1. Ca₃VO₆ (Cmc2₁): derived from displacements and Berry phases for the dielectric response (r2SCAN) lowest polar vibration 124 cm⁻¹